trigonal Co<sub>5</sub>NiPt<sub>3</sub> (P31m) | HSE06 hybrid DFT (remark: another spin order may be lower) | magnetic moment 11.84 μB per formula unit